PBEsol+DMFT gives tetragonal NbW5Mo2 (space group I4/mmm) a coefficient of the T-linear term in the electronic heat capacity of 8.896 mJ/(mol K²). r2SCAN predicts that tetragonal Pt2ZnGa (space group P4/mmm) has an energy above the convex hull of 58 meV per atom, an atomization energy per atom of 4.53 eV/atom, a DOS at the Fermi level of 0.21 per eV per atom, a bare electronic specific heat coefficient γ of 1.96 mJ/(mol K²), a density of 15.13 g/cm^3 and a formation enthalpy with spin-orbit coupling of -0.579 eV/atom. r2SCAN predicts that BaCaMg2Rh (space group P4/mmm) has an energy above the convex hull of 65 meV per atom, an atomization energy per atom of 2.84 eV/atom, a DOS at the Fermi level of 0.57 per eV per atom, a bare electronic specific heat coefficient γ of 6.70 mJ/(mol K²) and a density of 3.69 g/cm^3. r2SCAN predicts that Pu2(CN2)3 (space group C2/m) has a constant-volume heat capacity at 50 K of 41 J/(mol K), a constant-volume heat capacity at 100 K of 94 J/(mol K), a constant-volume heat capacity at 200 K of 154 J/(mol K), a constant-volume heat capacity at 298 K of 185 J/(mol K), a constant-volume heat capacity at 600 K of 228 J/(mol K) and a constant-volume heat capacity at 1000 K of 251 J/(mol K). r2SCAN predicts that Nb2W3Mo3 (space group Immm) has an energy above the convex hull of 28 meV per atom, an atomization energy per atom of 6.78 eV/atom, a DOS at the Fermi level of 0.42 per eV per atom, a bare electronic specific heat coefficient γ of 7.92 mJ/(mol K²), a density of 13.08 g/cm^3 and a formation enthalpy with spin-orbit coupling of -0.061 eV/atom. r2SCAN predicts that rhombohedral Li4Sc3US8 (space group R-3m) has an energy above the convex hull of 31 meV per atom, an atomization energy per atom of 4.90 eV/atom, a DOS at the Fermi level of 0.10 per eV per atom, a bare electronic specific heat coefficient γ of 3.8 mJ/(mol K²), a density of 3.63 g/cm^3 and a formation enthalpy with spin-orbit coupling of -1.929 eV/atom. PBEsol+DMFT gives tetragonal Ir12Co2Ni (space group I4/m) (+1.6% biaxial strain in (001), no Poisson relaxation) a coefficient of the T-linear term in the electronic heat capacity of 65.52 mJ/(mol K²). r2SCAN predicts that tetragonal Mg2ZrCo (space group P4mm) has an energy above the convex hull of 105 meV per atom, an atomization energy per atom of 3.51 eV/atom, a DOS at the Fermi level of 0.46 per eV per atom, a bare electronic specific heat coefficient γ of 4.28 mJ/(mol K²) and a density of 4.29 g/cm^3.